We ran a learned potential, at 300 K with vibrations, on a structure that the potential relaxed and DFT didn't on orthorhombic Ca3Ga5Zn6 (space group Immm, no. 71) and found that its mean atomic volume at room temperature from a machine-learned force field with lattice vibrations is 19.15 Å^3/atom.
When tetragonal lithium tetraiodoaluminate (space group I-4, no. 82) is calculated with DFT (LDA), the cell volume per atom is 35.3 Å^3/atom.
We ran PBE+D3(BJ) on trigonal Al4SSe3 (space group P3m1, no. 156) (-1.5% biaxial strain in the (0001) plane, other dimensions held) and found that its min. optical phonon freq. at Γ (imag. as negative) is 24.70 cm⁻¹.
When rhombohedral CaN2Sn (space group R-3m, no. 166) is calculated with DFT-r2SCAN, the electron density-of-states effective mass is 0.20 mₑ, the electron effective mass in the lightest direction is 0.20 mₑ, the heaviest principal electron mass is 0.22 mₑ, the CB to CB+1 separation ΔE at the CBM k-point is 2.34 eV, the hole DOS mass is 2.89 mₑ and the hole effective mass in the lightest direction is 0.64 mₑ.